DFT results

CuCrHfS4 in P2 by r²SCAN -> density-of-states mass of conduction electrons 1.2 m0, conduction-band effective DOS at 300 K 3.4e+19 cm^-3, splitting between the lowest CB and the next like-spin CB 0.02 eV, effective mass of a hole (m*h) 1.2 m0, mh* (DOS) 2.1 m0, 300 K effective density of valence-band states NV 7.5e+19 cm^-3